Ca3Ga3Si2 [Cmcm] by DFT-r2SCAN → hull distance 39 meV/atom, energy of cohesion 3.56 eV atom⁻¹, electronic density of states at the Fermi level N(EF) 0.31 per eV per atom, bare Sommerfeld coefficient 5.92 mJ/(mol K²), D_calc 3.53 g/cm^3
LaCr₂Si₂C [P4/mmm], uniaxially strained by +1% along [001] by PBEsol+DMFT → electronic specific-heat coefficient γ 20.580 mJ/(mol K²)
BaS₃ [P2₁2₁2] by r2SCAN+rVV10 → vibrational entropy S_vib at T = 50 K 20.8 J/(mol K), vibrational entropy S_vib at T = 100 K 55.6 J/(mol K), vibrational entropy S_vib at T = 200 K 107.2 J/(mol K), vibrational entropy S_vib at T = 298 K 142.4 J/(mol K), vibrational entropy S_vib at T = 600 K 208.8 J/(mol K), vibrational entropy S_vib at T = 1000 K 258.8 J/(mol K)
LiV₂B₆ [P6/mmm] by DFT-r2SCAN → hull distance 33 meV/atom, energy of cohesion 5.93 eV atom⁻¹, electronic density of states at the Fermi level N(EF) 0.28 per eV per atom, bare Sommerfeld coefficient 6.03 mJ/(mol K²), D_calc 4.12 g/cm^3
Zr₃Nb₃SiAs₂ [P6̄2m] by PBEsol+DMFT → electronic specific-heat coefficient γ 31.860 mJ/(mol K²)
LaBiSbO₆ [P2₁/c] by PET-MAD, harmonic, at constant volume, on a structure that the potential relaxed and DFT didn't → harmonic vibrational heat capacity at T = 298 K using a machine-learning force field (MLFF) 177.3 J/(mol K)
Ni₅IrCu₂ [Immm] by DFT-r2SCAN → hull distance 45 meV/atom, energy of cohesion 4.73 eV atom⁻¹, electronic density of states at the Fermi level N(EF) 0.93 per eV per atom, bare Sommerfeld coefficient 17.44 mJ/(mol K²), D_calc 11.25 g/cm^3, spin-orbit-corrected formation energy per atom 0.034 eV atom⁻¹
CaMg₅Sn₂ [Immm] by DFT-r2SCAN → hull distance 84 meV/atom, energy of cohesion 2.40 eV atom⁻¹, electronic density of states at the Fermi level N(EF) 0.33 per eV per atom, bare Sommerfeld coefficient 6.32 mJ/(mol K²), D_calc 3.23 g/cm^3, spin-orbit-corrected formation energy per atom -0.258 eV atom⁻¹
ZrNiSi4 [R-3m] by DFT-r2SCAN → third-law entropy at 298.15 K 135.36 J/(mol K)
PbRh₂S₆ [P3̄1m] by PBEsol+DMFT → electronic specific-heat coefficient γ 13.230 mJ/(mol K²)
Hf2WPd [Cmmm] by PBEsol+DMFT → electronic specific-heat coefficient γ 6.640 mJ/(mol K²)
MgTiNiZn [F-43m] by DFT-r2SCAN → hull distance 81 meV/atom, energy of cohesion 3.34 eV atom⁻¹, electronic density of states at the Fermi level N(EF) 0.58 per eV per atom, bare Sommerfeld coefficient 5.44 mJ/(mol K²), D_calc 5.65 g/cm^3